First-principles data

RbRhSe2 (space group R3m) was studied in PBEsol, where its mean atomic volume equals 23.5 Å3/atom.